Computed values

MgSb₂S₄(001) slab (Pnma)
functional: r2SCAN+rVV10
surface ionization potential (IP): 6.12 eV

Ga₂Si₂O₇(010) slab (P2₁/c), thickness t = 14.1 Å
functional: PBEsol
surface ionization potential (IP): 7.81 eV

BaSrMgSbP(100) slab (Cmc2₁), top layer BaSrMgSbP, then BaSrMgSbP, from the bulk band edges
functional: HSE06
surface ionization potential (IP): 3.50 eV

Ba₃HfSn₂O₉(011̄1) slab (P3̄m1), top layer Ba₃O₃, then HfSn₂O₆, from the bulk band edges
functional: HSE06
surface ionization potential (IP): 4.76 eV

Rb₂Mo₃O₉(SeO₃) (P6₃), (0001) face, top layer Rb, then 3 O, from the bulk band edges
functional: r2SCAN
surface ionization potential (IP): 6.51 eV

Ba₂ZnAs₂(010) slab (Ibam)
functional: r2SCAN
surface ionization potential (IP): 2.73 eV

Ga₃OCl₅(001) slab (P1̄)
functional: r2SCAN+rVV10
surface ionization potential (IP): 7.09 eV

HgZn₃Se₄(112̄0) slab (P3m1), thickness t = 6.1 Å
functional: r2SCAN
surface ionization potential (IP): 6.03 eV